Computed values

r2SCAN+rVV10 predicts that CaMg2S3 [P-3m1, #164] has an E_f of -1.93 eV atom⁻¹.